Calculated properties

Within HSE, AgMnO2 [C2/m, #12] (ε_biax = -2% in the (100) plane) (remark: not the ground state) is found to have a volume per atom of 12 Å^3/atom.
Within PBEsol+DMFT, VPtSe3Te [Cm, #8] (ε_biax = +1% in the (100) plane) is found to have a largest persistent d-electron local moment in the paramagnet of 1.253 μ_B and a maximum short-time (τ = 0) d-shell moment of 2.054 μ_B.
Within r2SCAN with HSE06 band edges, a Si atom occupying a B lattice site (SiB) in Ca5(BO3)3F [Cm, #8] (4b (0.42, 0.3, 0.05)) is found to have an E(-1/+1) - E_VBM of 4.74 eV and an E_CBM - E(-1/+1) of 1.30 eV.
CaB2S4 [Cccm, #66] was studied in GGA-PBEsol, where its lowest optical phonon frequency at Γ (imaginary shown as negative) equals 89.99 cm⁻¹, its average ε∞ equals 5.584, its average lattice thermal conductivity at room temperature equals 8.349 W m-1 K-1, its mean κ_lat of the monoisotopic crystal at room temperature equals 8.626 W m-1 K-1 and its isotropically averaged refractive index n(λ → ∞) equals 2.363.
Within GGA-PBEsol, Ba2TeCl2 [P-3m1, #164] is found to have an isotropically averaged refractive index n(λ → ∞) of 2.046 and an optical birefringence (extraordinary minus ordinary) of -0.083.
a Zr2Ni(110) (I4/mcm)/Be2C(111) (Fm-3m) junction was studied in r2SCAN+rVV10 (remark: this method failed a lab check: work of separation), where its separation work equals 2.34 J m-2.
Within r²SCAN, YZrRuIr [F-43m] is found to have a density of states at the Fermi level of 0.32 per eV per atom.
Within r²SCAN, VCrMnSi [F-43m, #216] is found to have an elastic stiffness C11 of 324 GPa, an elastic stiffness C12 of 160 GPa and an elastic stiffness C44 of 155 GPa.
Fe7Ni5 [P4/mmm] was studied in r²SCAN, where its width of the hyperbolic energy window equals 0.00 eV, its chroma √(a*² + b*²) equals 4, its CIELAB L* equals 83, its redness (a*) equals -2, its color coordinate b* equals 4 and its lowest of the three principal plasma energies equals 6.07 eV.
Within r²SCAN, KTlH2Cl4 [I422] is found to have a main component Vzz of the EFG tensor at H of 0.54 ×10²¹ V/m², an EFG asymmetry (H) of 0.02, an unsigned quadrupole coupling constant (QCC) of H of 0.037 MHz, a highest ν_NQR(H) of 0.028 MHz, a main component Vzz of the EFG tensor at Cl of 11.8 ×10²¹ V/m² and an EFG asymmetry (Cl) of 0.15.
Within r²SCAN, SrEuGe2N4 [I-4, #82] is found to have a ΔE to next VB (same spin) of 0.00 eV and an absolute VBM↑–VBM↓ separation of 2.44 eV.
SnGe5S2Te4 [Cm, #8] (+2% [100] uniaxial strain) was studied in GGA-PBEsol (remark: without LO-TO splitting), where its top zone-centre optical mode equals 206 cm⁻¹.